When CaLa2Te3 (calcium lanthanum telluride) (P-3m1) is calculated with r2SCAN+rVV10, the density of states at the Fermi level with spin-orbit coupling is 0.46 per eV per atom.
We ran DFT-r2SCAN on AuP2 (gold phosphide) (Cmmm) and found that its formation energy is -0.08 eV atom⁻¹.
When AuC2SiTi4 (P-6m2) is calculated with DFT-r2SCAN, the D(EF) is 0.54 per eV per atom.
When ordered Mg0.5Zn0.5S0.5Se0.25Te0.25 (Pm) (2 + 2 superlattice) is calculated with DFT-HSE06, the volume is 24.4 A^3/atom.
When Al(111) [Fm-3m] on a La2O2Se(0001) [P-3m1] substrate, fit 3 is calculated with r2SCAN+rVV10, the closest atomic contact across the interface is 1.85 Å and the interface dipole Δ is 1.81 eV.
When Li on the Ag site (Li_Ag) in Ag2O4Se (Fddd) (1 in 8) is calculated with DFT-HSE06, the calculated widest band gap in the vicinity of the Fermi level is 2.291 eV and the calculated HOMO-LUMO energy gap ΔEHL is 2.291 eV.
When Ge2Sb2Se5 (P-3m1) (+1% uniaxial strain along [1-100], other dimensions held) is calculated with rev-vdW-DF2, the strain-induced change in total energy is 0.583 meV atom⁻¹ and the uniaxial stress σ (positive in tension) is 0.789 GPa.
We ran DFT-r2SCAN on AgBi5Nb4O18 (silver bismuth niobium oxide) (Cm) and found that its compression modulus is 67 GPa.
We ran r2SCAN+rVV10 with HSE06 band edges on Pnma YF3(010) on Fmmm Rb2P3(111) and found that its band offset VBM(YF3) − VBM(Rb2P3) is -7.30 eV and its band offset CBM(YF3) − CBM(Rb2P3) is 1.66 eV.
When MnAu2 intermetallic (Immm) (on the lattice of MnPt2) is calculated with AM05, the magnetic moment per atom is 1.29 Bohr magnetons per atom. Experiment gives unstrained MnAu2 (I4/mmm) a saturation moment per atom of 1.16 μB (in a saturating field, field-induced ferromagnetic state, above 20 kOe).
When the (11-20) surface of KCuTe (P-6m2) (11.0 Å film) is calculated with r2SCAN+SOC (remark: doubtful: it includes the strain energy of another functional's geometry), the surface energy γ is 0.38 J/m2.
When Ir7Sn4B3 (P63/m) is calculated with DFT-r2SCAN, the elastic modulus c11 is 345 GPa, the elastic modulus c12 is 148 GPa, the elastic modulus c13 is 122 GPa, the elastic modulus c33 is 471 GPa and the elastic modulus c44 is 52.9 GPa.
When a neutral Ba vacancy in Ba3SiO5 (I4/mcm) (site 8h at 0.18 0.68 0, Ba-rich) is calculated with DFT-r2SCAN, the unrelaxed defect formation energy is 8.42 eV.
We ran DFT-r2SCAN on AgOP2Y2 (C2/m) and found that its elastic modulus c46 is -25.6 GPa.
When AsCl4Sb3Te4 (Cm) (-2% biaxial strain in the (001) plane) is calculated with rVV10, the frequency of the lowest Γ-point optical mode (negative values denote imaginary frequencies) is 38.12 cm⁻¹.
We ran r2SCAN+rVV10 with HSE06 band edges on F on the Se site (F_Se) in Sb2Se3 (C2/m) (site 4i at 0.12 0 0.96) and found that its E(−1/+1) - E_VBM is 0.64 eV and its E_CBM - E(−1/+1) is 0.20 eV.